First-principles data

| formula | symmetry | method | result |
|---|---|---|---|
| KH4BO4 | I41/a | r2SCAN | unit-cell volume 380.4 Å³; number of atoms in the cell 40 |
| Sn2GeC | P3m1 | PET-MAD-S 1.6 (machine-learned potential) | cell volume V 174.4 Å³; number of formula units Z 2 |
| NaLiHg | P-6m2 | PBE | unit cell volume (Z = 1) 71.24 Å³ |
| RuGe2 | I4/mcm | PET-MAD-S 1.6 (machine-learned potential) | unit cell volume 185.4 Å³; number of atoms in the cell 12; volume per atom 15.45 Å³ |
| Hf2TiSiC4 | P3m1 | PBEsol | cell volume 108.7 Å³; number of formula units Z 1 |
| CaYNiGa3 | P-4m2 | r2SCAN | unit cell volume 244.3 Å³; number of atoms in the cell 12; volume per atom 20.36 Å³ |
| sulvanite-type Cu3NbS4 | P-43m | r2SCAN | volume of the conventional unit cell 165.1 Å³; number of formula units Z 1 |
| AgInTe2 | I-42d | r2SCAN+D3 | unit cell volume (16 atoms) 535.5 Å³ |